DFT results

## delta′-niobium(III) nitride(101̄0) slab
the study of adsorption in HSE06+D4 (starting from r²SCAN's structures) results
HSE06-D4 E_ad of H: -1.11 eV
HSE06-D4 E_ad of S: -3.18 eV
HSE06+D4 adsorption energy difference (H minus S): 2.07 eV